compound & symmetry & case & functional & remark & result \\
\hline
Ca2AuAs & Amm2 & - & r2SCAN+rVV10 & - & shear modulus 28.1 GPa; Young's modulus 72.5 GPa; Poisson coefficient 0.29; volumetric mass density 6.00 g cm⁻³; bulk modulus of elasticity 57.3 GPa; elastic anisotropy (universal index) 1.1 \\
C3H4KN9O3 & P-1 & - & r2SCAN+rVV10 & - & DOS effective mass md* of the conduction band 20 m_e; CB effective density of states at room temperature 2.2e+21 cm^-3; energy separation to the next conduction band 0.00 eV; hole effective mass 34 m_e; hole DOS mass mdh 13 m_e; Nv at room temperature 1.2e+21 cm^-3 \\
Cu3AsS3Se & Cm, No. 8 & ε_biax = -0.75% in the (010) plane & HSE & doubtful & calculated min. direct gap 0.724 eV \\
TiPd8Al2 & C2/m, No. 12 & - & r²SCAN & - & Ti 3d orbital occupancy per atom 2.6; occupied Ti 3d band center relative to the Fermi level -2.41 eV; Pd 4d orbital occupancy per atom 9.3; occupied Pd 4d band center relative to the Fermi level -3.11 eV; Al 3p orbital occupancy per atom 2.1; occupied Al 3p band center relative to the Fermi level -3.92 eV \\
Ba2ReH7 & Fmm2, No. 42 & - & HSE & - & calculated electronic band gap 2.39 eV \\
LaPtAs & I4_1md, No. 109 & ε_biax = +1.5% in the (110) plane & r²SCAN & without LO-TO splitting & ω_max(Γ) 218 cm⁻¹ \\
Ta2MoCo9 & P4/mmm, No. 123 & - & r²SCAN & - & saturation magnetic polarisation Js 0.37 T; degree of spin polarisation at the Fermi energy -87 % \\
YNi2GeAs & Fmm2, No. 42 & - & PBEsol+DMFT & - & largest persistent d-electron local moment in the paramagnet 0.042 Bohr magnetons; largest instantaneous d-shell magnetic moment 0.966 Bohr magnetons; quasi-particle mass in units of the bare band mass 1.179 \\
MnVO(PO4) & P-1, No. 2 & at 300 kelvin & r2SCAN+U & - & frequency below which phonons contribute 50% of κL in 100 nm grains 91 cm⁻¹; frequency below which phonons contribute 90% of κL in 100 nm grains 245 cm⁻¹ \\
Ba5Gd8Co4O21 & I4/m, No. 87 & - & r2SCAN+U shifted to the HSE06 gap & - & E_onset (direct absorption, α = 1/μm) 3.97 eV; calculated blueshift of the absorption onset from the bandgap 0.33 eV; E_onset (direct absorption, α = 10/μm) 5.16 eV; direct-transition absorption coefficient α(589 nm) 0.00 per μm; ideal solar cell efficiency for a 0.5 μm thick absorber with direct absorption only 0.1 % \\
CsBC3BrF9(110) slab & P2_13, No. 198 & terminated by F (out of CF), with half a plane of F, half a plane of F, half a plane of F, F, C (out of CF) and C beneath & r²SCAN & - & energy of occupied surface states above the valence band maximum 0.50 eV; energy separation of unfilled surface states below the conduction-band bottom 0.11 eV; direction-averaged surface stress (tensile positive) 0.0 N/m \\
CuSO4 & P21/m & - & r2SCAN+rVV10 & - & elastic tensor component C46 1.6 GPa \\